Sc2GeSe4 in Fd-3m
functional: HSE06
computed Eg: 1.25 eV